Calculated properties

[r2SCAN meta-GGA] Ti₃Bi (Pm3̄n, no. 223): interband ε2 at 0.5 eV = 53, interband ε2 at 0.75 eV = 49, interband ε2 at 1 eV = 44, interband ε2 at 1.25 eV = 31, interband ε2 at 1.5 eV = 31, interband ε2 at 2 eV = 22
[r2SCAN meta-GGA] ordered In₀.₄Ga₀.₆Sb (Imm2, no. 44): frequency of the lowest Γ-point optical mode (negative values denote imaginary frequencies) = 38.29 cm⁻¹, Tr(κL)/3 at room temperature = 11.89 W m⁻¹ K⁻¹, isotropic average of the lattice thermal conductivity tensor at room temperature in the absence of isotopic disorder = 12.00 W m⁻¹ K⁻¹
[r2SCAN meta-GGA] Ta₃VIr₄ (P2/m, no. 10): resistivity × MFP, worst axis = 15.8 ×10⁻¹⁶ Ω m²
[r2SCAN+rVV10] Hf₀.₉₁Zr₀.₀₉O₁.₇₉₇N₀.₁₃₅ glass (remark: a learned potential made the glass): dens. = 9.25 g/cm^3